Simulation summary

Nb$_3$MoC$_2$N$_2$ (P3m1, trigonal); r2SCAN; unit cell volume 85.58 Å³; number of formula units Z 1
In2AlP3 (I-4m2); PET-OMAD-S (machine-learned potential); conventional cell volume (12 atoms) 283.4 Å³
KLiBe$_2$Sb$_2$ (P-3m1, trigonal); mBEEF; unit cell volume 132.0 Å³; number of formula units Z 1
Cu$_3$SnO$_5$ (P2$_1$2$_1$2$_1$, orthorhombic); r²SCAN+U; unit cell volume (36 atoms) 397.4 Å³
NiThI (C2/m, monoclinic); r²SCAN+rVV10; unit-cell volume 342.7 Å³; number of atoms in the cell 12; volume per atom 28.56 Å³
MgCdHgTe$_3$ (P3m1, trigonal); revPBE; conventional cell volume (Z = 1) 222.2 Å³; volume per atom 37.04 Å³
Co5WSi4 (P4/mmm); r²SCAN+rVV10; unit cell volume 108.7 Å³; number of atoms in the cell 10
BaCaAu2 (P4/mmm); r2SCAN; unit cell volume 109.6 Å³; number of formula units Z 1
AlInN2 (Pmma); rev-vdW-DF2; unit cell volume (8 atoms) 135.7 Å³
CsYCdSe3 (Cmcm); PBE; unit cell volume 788.6 Å³; number of atoms in the cell 24; volume per atom 32.86 Å³
Ba$_2$NiF$_6$ (P-3m1, trigonal); PET-OMat-S (machine-learned potential); volume of the unit cell (Z = 1) 134.8 Å³
Ta$_2$Nb$_2$VN$_5$ (P3m1, trigonal); r2SCAN; unit cell volume 104.0 Å³; number of formula units Z 1; volume per atom 10.40 Å³
ZnBiI (Cmcm); r²SCAN+D3(BJ); unit cell volume (12 atoms) 429.7 Å³
NaPdF$_4$ (P2$_1$/c, monoclinic); r2SCAN; volume of the conventional unit cell (Z = 2) 162.8 Å³
Cu3Au-type VIr$_3$; SevenNet-l3i5 (machine-learned potential); conventional cell volume (Z = 1) 56.62 Å³
ZnP5S3 (P-1); r²SCAN+rVV10; unit-cell volume (18 atoms) 390.1 Å³; volume per atom 21.67 Å³